Crystal	Space group	Theory	Result
AgInS2	R-3m	r2SCAN meta-GGA	fixed-lattice dE_CBM/dT at 300 K 0.13 meV/K; CBM ZPR (fixed lattice) -5 meV; conduction band edge shift at 300 K (fixed lattice) 24 meV
β-NaFeO2-type ZnGeN2	-	r2SCAN meta-GGA	valence band edge slope dE_v/dT at 300 K with fixed lattice parameters 0.13 meV/K; shift of the valence band top due to zero-point vibrations in a fixed cell 109 meV; valence band edge shift at 300 K (fixed lattice) 131 meV
LaSnSbO6	P312	r2SCAN meta-GGA	fixed-lattice dE_CBM/dT at 300 K -0.38 meV/K; CBM ZPR (fixed lattice) -202 meV; conduction band edge shift at 300 K (fixed lattice) -265 meV